Calculated properties

| Formula | Symmetry | Case | Functional | Result |
|---|---|---|---|---|
| Mg2NiCu3 | R-3m, No. 166 | (10-11) slab, half a layer of Cu termination above Mg | r²SCAN | work function 3.55 eV |
| AmB2O4Cl | P-1, No. 2 | - | r²SCAN | effective density of valence states at 300 K 1.6e+21 per cm³; distance to the next valence band of its spin 0.01 eV; distance to the valence top of the other spin 1.11 eV |